Calculated properties

r²SCAN+rVV10 gives glassy Sb53Se47 (remark: a learned potential made the glass) a dens. of 5.519 g/cm3, a Young modulus of 22.483 GPa, a mean coordination of 2.657, an average bond length d_avg of 2.722 Å and a formation energy relative to the pure elements of -0.109 eV atom⁻¹.
r²SCAN with HSE06 band edges gives Nb on Mo's site in β-HfMo2O8 (space group C2/c) (remark: further charges may be stable) an unpaired-spin count for q = +2 of 1, an unpaired-spin count for q = +1 of 0.00 and an unpaired-spin count for q = -1 of 0.00.
r²SCAN predicts that Zr7Rh2Pt2 (space group Imm2) has a reflectance (λ = 450 nm) of 51 %, a reflectance (λ = 550 nm) of 54 %, a reflectance (λ = 633 nm) of 58 % and a reflectance (λ = 650 nm) of 58 %.
HSE gives trigonal Si5C (space group P3m1) a density of states within about 0.2 eV of the Fermi energy of 0.015 states/eV per atom.
r²SCAN with HSE06 band edges gives Mg vacancy in Ba2Mg(BO3)2 (space group R-3m) a zero-phonon line (ZPL) for electron capture at q = -1 of 5.22 eV, an E_rel (e⁻ capture at q = -1) of 1.25 eV, an avg. phonon energy (e⁻ capture at q = -1) of 81 meV, a classical energy barrier to non-radiative electron capture by the defect in charge state -1 of 3.15 eV, a luminescence band maximum for radiative capture of an electron by the defect with charge -1 of 3.97 eV and an emission linewidth at 300 K for electron capture by the -1 charge state of 0.78 eV.
r²SCAN gives triclinic KAsClF3 (space group P-1) a bulk modulus K of 18 GPa.
r²SCAN+rVV10 with HSE06 band edges gives the tetragonal BaTe2(101)/antiferroelectric PbZrO3(011) interface a valence band step from the substrate to the film of 1.47 eV and a conduction band step from the substrate to the film of -0.98 eV.
r²SCAN+D3(BJ)-ATM predicts that tetragonal HfTiSi2S8 (space group I-4m2) (-2.25% uniaxial strain along [100]) has a calculated electronic band gap of 1.15 eV.